Computed values

r²SCAN gives Cs2AgMoCl6 (Fm-3m) a ρ of 4.04 g/cm^3, an energy relative to the most stable decomposition products of -11 meV/atom and an energy of cohesion of 3.37 eV/atom.

r²SCAN gives Ti2Sn (P63/mmc) a ρ of 6.34 g/cm^3, an energy of cohesion of 4.40 eV/atom and a N(E_F) of 0.35 per eV per atom.